Calculated properties

crystal	theory	VBO (film − the substrate) [eV]	CBO (film − the substrate) [eV]
P3221 SiO2(10-10) on Pnma SrTa2O6(100)	r2SCAN+rVV10 with HSE06 band edges	-0.713	2.35